Computed values

Pt1 S1 Se3 V1 (Pm) by PBE+D3(BJ) (remark: another spin order may be lower) -> total spin moment 0.98 μB per formula unit
SnGe3(SeO3)8 (R-3) by r2SCAN+rVV10 -> total spin moment 0.00 μB per formula unit
As7 Ga8 Sb1 (F-43m) by r²SCAN -> total spin moment 0.00 μB per formula unit
perovskite calcium tantalum oxynitride by GGA-PBE -> total spin moment 0.00 μB per formula unit
Ag2 Bi2 Cu1 Fe1 O8 (P-4) by r²SCAN (remark: another spin order may be lower) -> total spin moment 3.49 μB per formula unit
Li1 Na2 Nb1 O4 (C2221) by r²SCAN -> total spin moment 0.00 μB per formula unit
CoNi14Ru (Amm2) by r²SCAN -> total spin moment 13.52 μB per formula unit
Si2PF11 (Cm) by r2SCAN+rVV10 -> total spin moment 0.00 μB per formula unit
ScHf4Ir2Cu3Sn5 (C2) by r²SCAN -> total spin moment 0.00 μB per formula unit
Cd2OS (I-42d) by HSE -> total spin moment 0.00 μB per formula unit
NaMgCoH6 (P3m1) by r²SCAN -> total spin moment 0.00 μB per formula unit
NaCuMnSe2 (P3m1) by GGA-PBEsol (remark: other calculations of this phase find no net moment) -> total spin moment 5.0 μB per formula unit
N40 Pd1 Ti39 (Cm) by r²SCAN -> total spin moment 0.00 μB per formula unit
Cu1 H2 Rb1 (C2/c) by r²SCAN -> total spin moment 0.00 μB per formula unit
Ba2 Pd4 S1 Sb2 (P-3m1) by r²SCAN -> total spin moment 0.00 μB per formula unit
Bi2 Hf1 O6 Pd1 (P1) by r2SCAN+rVV10 -> total spin moment 0.00 μB per formula unit